Simulation summary

BaN (C2/m) by r2SCAN+rVV10 => electrons per atom (filled shells, Ba 5p) 5.9, band centre from the valence band top (filled shells, Ba 5p) -12.64 eV, electrons per atom (filled shells, N 2p) 4.1, band centre from the valence band top (filled shells, N 2p) -2.30 eV
RaCrF6 (No. 12) by r2SCAN+U => hole mass (along b) 5.7 m_e, hole mass (at 12° from a) 7.8 m_e, hole mass (at 12° from the normal to the ab plane) 13 m_e